DFT results

crystal; symmetry; method; result
bismuth monobromide; Cmcm, No. 63; DFT-r2SCAN; "unit cell volume 293.2 Å³; number of atoms in the cell 8; volume per atom 36.65 Å³"
rock-salt ScN; Fm-3m; DFT-PBEsol; conventional cell volume (Z = 4) 89.47 Å³